Simulation summary

Calculations on CaNbB2O6 in #148 with r2SCAN yield a formation energy of -2.84 eV atom⁻¹. With r2SCAN with HSE06 band edges, we obtain for an aluminum-on-germanium antisite (Al(Ge)) in AlAgGe2O6 in #15 (remark: further charges may be stable) an emission linewidth at room temperature for electron capture by the 0 charge state of 0.65 eV. Calculations on Ta2VO6 in C2/m with r2SCAN+U yield a Ta-projected mean phonon frequency of 189 cm-1, a V-projected mean phonon frequency of 203 cm-1 and an O-projected mean phonon frequency of 459 cm-1. With rigid-ion Morse (force field), we obtain for Sn3GeO8 in P-4m2 (+2% biaxial strain in the (110) plane) an E_strained − E_unstrained of 7.801 meV per atom and a mean in-plane stress σ_∥ (positive = tensile) of 4.938 GPa. Calculations on RhBaSbO6 in #149 with r2SCAN (remark: without LO-TO splitting) yield a highest-frequency Γ mode without LO–TO splitting of 653 cm-1. Calculations on ordered AlP0.25As0.75 in #25 with PBEsol (remark: without LO-TO splitting) yield a highest-frequency Γ mode without LO–TO splitting of 413 cm-1. With r2SCAN with HSE06 band edges, we obtain for a silicon substitutional on aluminum (Si(Al)) in ordered Ga0.5Al0.5N in #156 (optimal growth conditions for forming the defect) a defect formation energy at the valence band maximum (q = +1) of -2.27 eV and a defect formation energy at the valence band maximum (q = 0) of 1.90 eV. Calculations on a silver-on-strontium antisite (Ag(Sr)) in AgSrSF in #129 with HSE06 (remark: The perfect crystal gains by a distortion that a defect or a carrier set off in another calculation, so it is probably unstable at 0 K, and these numbers are for the undistorted form) yield a charge-state transition level (0/−1) referenced to the VBM of 0.05 eV and a charge-state transition level (0/−1) under the CBM of 2.27 eV. Calculations on the complex formed by a calcium substitutional on aluminum and a lanthanum substitutional on aluminum (Ca(Al)–La(Al)) in α-aluminum(III) oxide with HSE06 (remark: another spin is within 0.1 eV) yield a spin magnetic moment in the +2 charge state of 1 Bohr magnetons. Calculations on Mg3Ag2Cl8 in #12 with HSE06 yield a computed energy band gap of 4.61 eV. With LAK, we obtain for RuPtO4 in #109 a magnetic moment per atom of 0.00 μB per atom. Calculations on ordered Zr0.5Ti1.5Fe in #123 with r2SCAN yield a magnetic moment at the Fe site of 1.54 Bohr magnetons.